DFT results

RbNa2BO3 in Pmmn, Na vacancy by r²SCAN with HSE06 band edges (remark: further charges may be stable) => E(0/1-) - E_VBM 1.40 eV, E_CBM - E(0/1-) 3.45 eV
Ga4Au3MgSr2 in P-4m2, #115 by r²SCAN => avg. Bader vol. (Sr) 19.2 Å3, avg. Bader vol. (Mg) 7.4 Å3, avg. Bader vol. (Au) 29.2 Å3, avg. Bader vol. (Ga) 20.8 Å3
IrTaTi4 in C2/m, #12, (10-1) slab by r²SCAN => work function φ 3.50 eV
Tl3KBr6 in P21/c, #14 by HSE => computed energy gap 2.23 eV
GaPt2Mg3Ca2 in Cm, #8 by r²SCAN => CIELAB lightness 80, CIE a* 5, b* coordinate in CIELAB colour space 5, CIELAB chroma C* 7
Sn3In3Se8 in R-3m, #166 by GGA-PBEsol => near-Fermi-level density of states (DOS, window half-width ≈ 0.4 eV) 0.403 states/eV per atom
Sc2CsCl7 in P21/m, #11 by r²SCAN+rVV10 => mean atomic volume 27.6 Å^3/atom
PdAg2O2 in Immm, #71, +2% biaxial strain in the (010) plane, other dimensions held by GGA-PBEsol (remark: without LO-TO splitting) => highest Γ-point phonon frequency 466 cm⁻¹